| formula | symmetry | method | result |
|---|---|---|---|
| ordered Cs0.5Na0.5S | Imm2, no. 44 | hybrid DFT (HSE06) | unit cell volume 305.9 Å³; number of atoms in the cell 8 |
| CrAg3Te4 | P-43m, no. 215 | DFT-PBEsol | volume of the unit cell (8 atoms) 252.3 Å³ |
| PtPdNiGa | Pmmm, no. 47 | HISS | unit cell volume 55.58 Å³; number of formula units Z 1 |
| KNaTeCl6 | P312 | rMS-RPBEl | unit-cell volume 324.6 Å³; number of formula units Z 1 |
| ordered GaBr1.5Cl0.5 | Cm, no. 8 | r2SCAN+D4 | cell volume (12 atoms) 369.1 Å³ |
| BaLuPd2P2 | C2/m, no. 12 | DFT (r2SCAN) | unit cell volume 251.8 Å³; number of atoms in the cell 12 |
| Li4CTe6O | P-62m | MACE-MPA-0 (machine-learned potential) | unit cell volume 283.2 Å³; number of atoms in the cell 12 |
| In2Ga4PSb5 | P3m1, no. 156 | SevenNet-l3i5+D3(BJ) (machine-learned potential) | volume of the conventional unit cell 346.0 Å³; number of formula units Z 1 |
| ordered Zn0.25Hg0.75S0.5Te0.25Se0.25 | Imm2, no. 44 | DFT-PBEsol | cell volume 858.6 Å³; number of atoms in the cell 32 |
| AuGa3As2Se2 | P-4m2, no. 115 | MACE-MPA-0 (machine-learned potential) | volume of the conventional unit cell (8 atoms) 198.1 Å³ |
| Sc2ZrPd | P4/mmm | MS0 | unit-cell volume (Z = 1) 83.45 Å³ |
| Ga5AsSe4 | Immm, no. 71 | hybrid DFT (HSE06) | cell volume V (Z = 2) 400.4 Å³ |